Computed values

r2SCAN+rVV10 run on UCl3·6H2O (P2/c) finished: electron effective mass = 0.63 m0
SCAN+rVV10 run on FrRhF6 (R-3, no. 148), Cl_F defect, 1-in-18 replacement (remark: doubtful: it includes the strain energy of another functional's geometry) finished: ΔE_sub = 1.5 eV
r2SCAN run on Mg2In3Sn3 (Pmmm, no. 47) finished: reflectivity (450 nm) = 85 %, reflectivity (550 nm) = 84 %, reflectivity (633 nm) = 83 %, reflectivity (650 nm) = 83 %
DD-r2SCANH run on TiGeO4 (I41/a) finished: computed minimum direct band gap = 4.729 eV